Simulation summary

crystal & symmetry & system & method & remark & ω_max(Γ) [1/cm] \\
\hline
Rb₂Hg(SeO₃)₂ & R3̄m & - & r2SCAN & without LO-TO splitting & 807 \\
Cs₃Sr₂PaS₆ & C2/m & - & r2SCAN+rVV10 & without LO-TO splitting & 320 \\
In7N3As3Sb & Imm2 & -2.4% uniaxial strain along [001], other dimensions held & PET-OMAD-S (machine-learned potential) & without LO-TO splitting & 505 \\
MgRh₆Ni & C2/m & - & PET-OMat-S (machine-learned potential) & without LO-TO splitting & 322 \\